| Crystal | Space group | Functional | Result |
|---|---|---|---|
| tetragonal CoNiSi$_4$ | I4$_1$/amd | DFT (PBEsol) | unit cell volume 303.3 Å³; number of formula units Z 4 |
| rhombohedral Ge$_2$SiC | R3m | r2SCAN meta-GGA | unit cell volume (hexagonal axes) 388.0 Å³; number of atoms in the cell 24; volume per atom 16.17 Å³ |
| orthorhombic silicon(IV) selenide | C222 | PBEsol+D3(BJ) | unit cell volume 136.4 Å³; number of atoms in the cell 6 |
| trigonal Li$_7$Sc$_3$Zr$_3$S$_{13}$ | P3m1 | r2SCAN meta-GGA | unit cell volume (26 atoms) 475.3 Å³ |
| rhombohedral In$_3$Al$_2$P$_3$Sb$_2$ | R3m | PET-OMat-S+D3(BJ) (machine-learned potential) | unit cell volume (hexagonal axes) 803.7 Å³; number of formula units Z 3 |
| tetragonal Ta$_2$W$_2$Mo | I4mm | DFT (PBE) | unit cell volume 167.5 Å³; number of formula units Z 2; volume per atom 16.75 Å³ |
| hexagonal GST147 | P$\bar{3}$m1 | vdW-DF-cx | unit cell volume (Z = 1) 370.3 Å³ |
| Rb3BAs2 | C2/c | r²SCAN+rVV10 | unit cell volume (Z = 4) 816.7 Å³ |
| magnesite (MgCO3) | R-3c | BLYP | unit cell volume (hexagonal axes) 295.2 Å³; number of formula units Z 6 |
| tetragonal HfZr$_5$Au$_2$N$_2$ | I4/mmm | r2SCAN meta-GGA | unit cell volume 349.2 Å³; number of formula units Z 2; volume per atom 17.46 Å³ |
| TaMo2WS8 | Imm2 | rev-vdW-DF2 | unit cell volume 436.4 Å³; number of atoms in the cell 24 |
| monoclinic Mg$_2$Cd$_2$Se$_3$Te | Pm | optB88-vdW | unit cell volume (8 atoms) 236.2 Å³ |
| As2AlB3N6 | P3m1 | PBE+D3(BJ) | unit cell volume 130.4 Å³; number of formula units Z 1 |
| orthorhombic IrCuIn$_2$ | Pmmm | SOGGA | unit cell volume (4 atoms) 65.33 Å³ |
| 2H-vanadium(IV) sulfide | - | rVV10 | unit cell volume (6 atoms) 107.6 Å³; volume per atom 17.94 Å³ |
| Ba2SmTaO6 | R-3 | r2SCAN meta-GGA | unit cell volume (hexagonal axes) 467.7 Å³; number of atoms in the cell 30 |
| cubic HfPdAgGa | F$\bar{4}$3m | MACE-MPA-0 (machine-learned potential) | unit cell volume (16 atoms) 275.3 Å³ |
| Ca₂MoO₆Ti | P-1, #2 | r²SCAN+U | unit cell volume (Z = 2) 231.8 Å³ |
| orthorhombic TaNb$_2$CN$_2$ | Immm | DFT (PBEsol) | unit cell volume 128.2 Å³; number of atoms in the cell 12 |
| CuPdO2 | I41/amd | r²SCAN+U | unit cell volume 373.8 Å³; number of atoms in the cell 32; volume per atom 11.68 Å³ |
| B19 TiPt | Pmma | EAM (force field) | unit cell volume (Z = 2) 64.88 Å³ |
| tetragonal UOAt | P4/nmm | r²SCAN+rVV10 | unit cell volume 157.9 Å³; number of formula units Z 2 |
| rhombohedral SnSi$_7$ | R3m | PET-OMat-S (machine-learned potential) | unit cell volume (hexagonal axes) 530.1 Å³; number of atoms in the cell 24 |
| C9H14F6N3P | P-1 | r²SCAN+rVV10 | unit cell volume (Z = 2) 590.7 Å³ |